Calculated properties

triclinic SnRb2O2 (P-1) / DFT-r2SCAN / ΔE_f: -1.52 eV/atom
monoclinic TiHfSe6 (Pm) / HSE06+D3(BJ) / ΔE_f: -1.08 eV/atom
tetragonal Li3Ni (P4/mmm) / DFT-r2SCAN / ΔE_f: 0.11 eV/atom
CsRbPtTe2 (Imm2) / r2SCAN+rVV10 / ΔE_f: -0.96 eV/atom
monoclinic Sn4Pd2Ni (C2/m) / DFT-r2SCAN / ΔE_f: -0.33 eV/atom
orthorhombic BiMnLiO (Pmma) / DFT-PBEsol / ΔE_f: -0.97 eV/atom
monoclinic HgAg2SiSeTe3 (Cm) / PET-OMat-S (machine-learned potential) / ΔE_f: -0.15 eV/atom
orthorhombic GaCu2Y2 (Cmmm) / DFT-r2SCAN / ΔE_f: -0.43 eV/atom
orthorhombic Sn2IrEu (Cmcm) / DFT-HSE06 (remark: doubtful: it includes the strain energy of another functional's geometry) / ΔE_f: -0.64 eV/atom
rhombohedral Sn2Cu2Mg2Sr (R-3m) / TM (remark: doubtful: it includes the strain energy of another functional's geometry) / ΔE_f: -0.31 eV/atom
tetragonal InZr8 (I4/mmm) / DFT-r2SCAN / ΔE_f: -0.10 eV/atom
HfZrAu4Cu2Zn4 (C2/m) / AM05 / ΔE_f: -0.27 eV/atom
rhombohedral Cu6Pd12Se (R-3) / DFT-r2SCAN / ΔE_f: -0.06 eV/atom
ZrTaN3 (Ibca) / DFT-r2SCAN / ΔE_f: -1.54 eV/atom
rhombohedral ZrCoO3 (R-3) / rMS-RPBEl (remark: doubtful: it includes the strain energy of another functional's geometry) / ΔE_f: -2.20 eV/atom
orthorhombic Zr4O (Cmce) / DFT-r2SCAN / ΔE_f: -1.21 eV/atom
tetragonal Ga3Au5Sr2 (P-4m2) / DFT-r2SCAN / ΔE_f: -0.57 eV/atom
orthorhombic Pd2RhTh (Pmma), nonmagnetic calculation / r2SCAN+rVV10 / ΔE_f: -0.91 eV/atom
orthorhombic Cu5Ni4La2 (Fmmm) / DFT-r2SCAN / ΔE_f: -0.13 eV/atom
monoclinic Mn2MgGe4O12 (C2) / r2SCAN+U / ΔE_f: -2.02 eV/atom
monoclinic YTe2 (C2/m) / DFT-r2SCAN / ΔE_f: -1.36 eV/atom
cubic Pd3BaS4 (Pm-3n) / DFT-r2SCAN / ΔE_f: -0.84 eV/atom
CdInSbSe (R3m) / DFT-r2SCAN / ΔE_f: -0.47 eV/atom
tetragonal InAg2NaF8 (I422) / DFT-r2SCAN / ΔE_f: -2.11 eV/atom
monoclinic Ga4In3PAs6 (Cm) / r2SCAN-L (remark: doubtful: it includes the strain energy of another functional's geometry) / ΔE_f: -0.37 eV/atom
orthorhombic CoKO2 (Pna2_1) / r2SCAN+U / ΔE_f: -1.41 eV/atom
triclinic C17H14O3S2 (P-1) / r2SCAN+rVV10 / ΔE_f: -0.12 eV/atom
Hf2CoGe (P21/m) / DFT-r2SCAN / ΔE_f: -0.56 eV/atom
orthorhombic Pt3Zn3Rh2 (C222) / PET-OMAD-S (machine-learned potential) / ΔE_f: -0.30 eV/atom
tetragonal MoNa2OCl5 (I4mm) / LAK (remark: doubtful: it includes the strain energy of another functional's geometry) / ΔE_f: -1.69 eV/atom
monoclinic Pd3Pt6ScY2 (C2/m) / PET-OMat-S (machine-learned potential) / ΔE_f: -0.97 eV/atom
CrSeBr (C2/m) / DFT-r2SCAN (remark: doubtful: it includes the strain energy of another functional's geometry) / ΔE_f: -1.01 eV/atom